Simulation summary

CaAuSi2 [P21/m] by DFT-r2SCAN -> elastic tensor component C44 45.0 GPa, elastic tensor component C55 42.0 GPa, elastic tensor component C66 46.4 GPa, elastic tensor component C15 -9.4 GPa, elastic tensor component C25 8.8 GPa, elastic tensor component C35 -11.0 GPa
PbTiO3 [P21/m] by r2SCAN+rVV10 -> elastic tensor component C11 184 GPa, elastic tensor component C12 64.5 GPa, elastic tensor component C13 38.1 GPa, elastic tensor component C22 265 GPa, elastic tensor component C23 22.3 GPa, elastic tensor component C33 42.4 GPa